Calculated properties

At the isotropic Eliashberg theory in PBEsol level, the sodium gallium silicide NaGaSi (P4/nmm) shows a superconducting transition temperature from isotropic Eliashberg theory of 0.3 K. According to HSE, Pb2IF3 (Cmcm) has a calculated electronic band gap of 3.9 eV. At the r²SCAN level, NaPd3H2 (P4/mmm) shows a 300 K resistivity of 8-nm-wide square nanowires calculated with the r²SCAN functional of 22.6 micro-ohm cm. At the r²SCAN level, the magnesium iron arsenide MgFe4As2 (P4_2/mnm) shows a largest local moment of 2.83 μB, a magnetisation μ0M of 1.24 T, a magnitude of the spin polarization at the Fermi level of 45 % and a magnetic energy difference ΔE = E_other − EFM (lowest-energy other order) of 28.3 meV per magnetic atom. According to r2SCAN+rVV10, the strontium lanthanum tantalum oxide SrLaTaO5 (C2) has a net spin moment of 0.0 μ_B/atom. According to GGA-PBEsol, CoCuAl3 intermetallic (P3m1) has a ΔHf of -0.4 eV/atom. According to GGA-PBE, the (100) surface plane of protactinium oxide Pa2O5 (C2/c) has a specific surface energy of 0.7 J m⁻². According to HSE, the magnesium zinc tantalum oxide Mg2Zn2Ta2O9 (P-3c1) has a calculated electronic band gap of 5.4 eV.